Computed values

NaCl-type InTe
functional: r2SCAN
unit cell volume (Z = 4): 242.0 Å³
volume per atom: 30.25 Å³

Al<sub>2</sub>Mo<sub>3</sub>O<sub>12</sub> (R-3c)
functional: r2SCAN
unit cell volume (hexagonal axes): 1638 Å³
number of formula units Z: 6